LiMnWCl6 in C2 was studied in r²SCAN+U, where its unit cell volume equals 424.6 Å³ and its number of atoms in the cell equals 18. Hf2ZnN in P63/mmc, #194 was studied in r2SCAN, where its volume of the unit cell equals 124.0 Å³ and its number of formula units Z equals 2. Within PBEsol, SrCaAgAs in F-43m, #216 is found to have a unit cell volume of 402.5 Å³ and a number of atoms in the cell of 16. FeVS2 in P-3m1 was studied in r2SCAN, where its unit-cell volume equals 62.64 Å³ and its number of formula units Z equals 1. rhombohedral bismuth selenide in R-3m, #166 was studied in PBE+D4, where its cell volume V (hexagonal axes) equals 421.6 Å³ and its number of atoms in the cell equals 15. Within r2SCAN, Ca2Ir2Ge2C in C2/m, #12 is found to have a volume of the unit cell of 254.8 Å³ and a number of formula units Z of 2. Within GFN1-xTB (tight binding), In5P2As3 in C2, #5 is found to have a unit-cell volume of 549.0 Å³, a number of formula units Z of 2 and a volume per atom of 27.45 Å³. Within PBEsol, ZrSnTe in P4/nmm, #129 is found to have a cell volume V (Z = 2) of 142.0 Å³. Within PBEsol, InScAl2S6 in Cm, #8 is found to have a unit cell volume (20 atoms) of 407.4 Å³ and a volume per atom of 20.37 Å³. W5Si2 in P4/mmm, #123 was studied in r2SCAN, where its conventional cell volume equals 112.1 Å³ and its number of formula units Z equals 1. chalcopyrite zinc tin phosphide in I-42d, #122 was studied in optB88-vdW, where its cell volume (16 atoms) equals 370.9 Å³. Li2PbGeSe4 in I-42m, #121 was studied in PBEsol, where its unit cell volume equals 370.2 Å³ and its number of formula units Z equals 2.